{"compound": "LaScTa2O8", "space_group": "I-4, no. 82", "method": "rSCAN", "unit cell volume [Å³]": 298.4, "number of formula units Z": 2}
{"compound": "Mg5Pd10Si16", "space_group": "F-43m, no. 216", "method": "r²SCAN", "unit cell volume [Å³]": 1990, "number of atoms in the cell": 124, "volume per atom [Å³]": 16.05}
{"compound": "Ba2AgAl3", "space_group": "Cm", "method": "r²SCAN", "unit cell volume [Å³]": 351.4, "number of atoms in the cell": 12}
{"compound": "Bi6O8ICl", "space_group": "I4/mmm", "method": "r²SCAN", "cell volume [Å³]": 594.4, "number of atoms in the cell": 32, "volume per atom [Å³]": 18.57}
{"compound": "tetragonal perovskite BaTiO3", "method": "LAK", "cell volume V (5 atoms) [Å³]": 67.45}
{"compound": "HfSnZr2S8", "space_group": "P2/m, no. 10", "method": "PET-MAD-S 1.6+D3(BJ) (machine-learned potential)", "cell volume [Å³]": 274.2, "number of atoms in the cell": 12}
{"compound": "D022 TaAl3", "method": "EAM (force field)", "cell volume [Å³]": 134.7, "number of formula units Z": 2, "volume per atom [Å³]": 16.84}
{"compound": "Fe14CoGa", "space_group": "Cmmm, no. 65", "method": "r²SCAN", "volume of the conventional unit cell (32 atoms) [Å³]": 377.0}